CsRb5OTe2 [Cm] | r2SCAN meta-GGA | conventional cell volume (18 atoms): 689.7 Å³
Ca4H5(NH)(NH2) [Cm] | r2SCAN meta-GGA | unit cell volume (Z = 2): 328.4 Å³